Simulation summary

[PBEsol] Zr₂Cu₃Ga (#69): conventional cell volume (48 atoms) = 728.4 Å³
[LDA] MoVC₂ (#164): conventional cell volume = 38.01 Å³, number of formula units Z = 1
[SevenNet-0 (machine-learned potential)] Cs6OBr3Cl (R-3c): unit cell volume (hexagonal axes, Z = 6) = 2922 Å³
[r²SCAN+rVV10] K₂BiBr₆ (#14): unit cell volume = 601.9 Å³, number of atoms in the cell = 18
[LDA] Ba₂AlTaO₆ (#225): cell volume (Z = 4) = 490.4 Å³
[HSE06] In₂Ga₂P₃As (#8): conventional cell volume = 378.4 Å³, number of formula units Z = 2
[r2SCAN] monoclinic Cu₂SiS₃: volume of the unit cell = 418.1 Å³, number of formula units Z = 4
[rev-vdW-DF2] AsGe₂BiSe₅ (#156): volume of the unit cell = 223.1 Å³, number of atoms in the cell = 9, volume per atom = 24.79 Å³
[PBE+D4] NaBiOTe (P4/nmm): unit-cell volume = 182.0 Å³, number of atoms in the cell = 8
[r2SCAN] Cu₃HfO₅ (#2): unit cell volume (18 atoms) = 194.0 Å³
[r2SCAN] LaV₂O₆ (#12): unit cell volume (18 atoms) = 272.5 Å³
[PBEsol] BaNi2Bi2O8 (R-3): volume of the unit cell (hexagonal axes, Z = 3) = 624.7 Å³
[AM05] Sr₂PtAuAl₁₂ (#139): volume of the conventional unit cell (32 atoms) = 636.7 Å³, volume per atom = 19.90 Å³
[r²SCANh] Mg16HfGe8Si7N32 (Cm): unit cell volume = 1439 Å³, number of formula units Z = 2
[PBEsol] TaNbW₂C₂ (#6): conventional cell volume = 77.69 Å³, number of atoms in the cell = 6
[r2SCAN] K₃Ru₂O₆ (#146): unit cell volume (hexagonal axes, 66 atoms) = 1050 Å³, volume per atom = 15.91 Å³
[PBEsol] CdMg₂N₂ (#164): cell volume (5 atoms) = 63.02 Å³
[r2SCAN] BaHSCl (#186): volume of the unit cell (Z = 2) = 211.1 Å³
[MACE-MPA-0+D3(BJ) (machine-learned potential)] Lu2GaInO6 (P-6m2): volume of the unit cell = 128.5 Å³, number of formula units Z = 1, volume per atom = 12.85 Å³
[r²SCAN+rVV10] RbPO₃ (#14): unit cell volume (Z = 4) = 321.2 Å³
[EAM (force field)] Mg4Pt2PdAu (R-3m): unit cell volume (hexagonal axes, 24 atoms) = 433.3 Å³, volume per atom = 18.05 Å³
[r2SCAN] Ag₂CuPSe₄ (#82): cell volume = 373.1 Å³, number of formula units Z = 2
[PBEsol] YSiGeNbO₈ (#119): unit cell volume = 274.1 Å³, number of atoms in the cell = 24
[vdW-DF3-opt1] Pt2S2SeTe (Pm): volume of the conventional unit cell = 118.6 Å³, number of atoms in the cell = 6